Simulation summary

Ta2W4Nb [R-3m]
functional: PET-MAD-S 1.6 (machine-learned potential)
formation energy: -0.06 eV per atom

InGa₇As₂Sb₆ [P1], V_Sb⁰ (site 1 of 6), 32-atom cell
functional: r2SCAN meta-GGA
calculated gap between filled and empty levels: 0.000 eV

Fe2CuCo2NiCd2 [P-4m2]
functional: DFT (PBEsol)
density of states within about 0.4 eV of the Fermi level: 0.719 states/eV per atom
spin polarisation near the Fermi level: -49.87 %
largest spin moment on one atom: 2.776 μB

KLi₂F₃ [Immm]
functional: r2SCAN meta-GGA
formation energy: -3.12 eV per atom

K4Si2AsP3 [Cm]
functional: PBEsol+D3(BJ)
formation energy: -0.54 eV per atom

C₉H₁₀EuNO₁₂ [P1̄]
functional: r²SCAN+rVV10
hole density of states mass: 12 m_e
effective density of valence states at 300 K: 1e+21 per cm³
distance to the next valence band of its spin: 0.00 eV
distance to the valence top of the other spin: 0.08 eV

Er₂Pt₂In [P4/mbm]
functional: DFT (PBEsol)
volume: 21.2 Å³ per atom

Cu₂MgSe₂ [R3̄m]
functional: r2SCAN meta-GGA
mean electron effective mass: 0.11 electron masses

BaAcH₄ [P4/mmm]
functional: r²SCAN, from the Fermi surface
mean plasma frequency: 3.35 eV

Mg3Pt6CoNi2 [C2/m]
functional: DFT (PBEsol)
lattice constant a: 7.880 Å
lattice constant b: 7.175 Å
lattice constant c: 6.214 Å
density: 14.13 g/cm³
mean distance to the nearest neighbour: 2.648 Å
β of the conventional cell: 108.2 °

CaPd₂Sn [Pmmn]
functional: r2SCAN meta-GGA
interband ε2 (3 eV): 7.5
interband ε2 (5 eV): 6.7

HfNb₂Ga₄ [I4/mmm]
functional: r2SCAN meta-GGA
nearest neighbours (Ga–Ga): 2.57 Å
nearest neighbours (Nb–Ga): 2.74 Å
nearest neighbours (Hf–Ga): 2.81 Å

RbBa4Sb3O [I4/mcm], at 300 K
functional: r²SCAN+rVV10
lattice thermal conductivity: 1.1 W/(m K)
isotopically pure lattice thermal conductivity: 1.1 W/(m K)
lattice thermal conductivity in 100 nm grains: 0.86 W/(m K)
lattice thermal diffusivity: 1.0 mm²/s
isochoric heat capacity: 1.10 MJ/(m³ K)
heat capacity weighted anharmonic linewidth percent of frequency: 1.9

RbCuZrS₃ [Cmcm]
functional: r2SCAN meta-GGA
formation energy: -1.49 eV per atom

Mg₃Ir₂In [Cmmm]
functional: r2SCAN meta-GGA
calculated band gap with spin-orbit coupling: 0.00 eV

Sr₂NiO₃F [I4mm]
functional: r²SCAN+U
states at the Fermi level: 0.24 per eV per atom